r2SCAN run on tetragonal NiZrAs2 (P4/nmm, tetragonal) finished: volume = 16.3 Å³ per atom